{"formula": "Ag3VS4", "sg": "P-43m, no. 215", "xc": "HSE06", "calculated electronic band gap [eV]": 1.76}
{"formula": "RuNi", "sg": "P-3m1, no. 164", "xc": "LDA (VWN)", "calculated electronic band gap [eV]": 0.00}